| formula | space group | theory | ⟨ω$_p$⟩ [eV] |
|---|---|---|---|
| rhombohedral Ba$_4$O$_3$ | R$\bar{3}$m | r2SCAN, from the Fermi surface | 2.38 |